Calculated properties

| formula | symmetry | functional | conventional cell volume (hexagonal axes, 33 atoms) [Å³] |
|---|---|---|---|
| Sr3Bi2Se6 | R-3m, #166 | HSE06+D3 | 934.9 |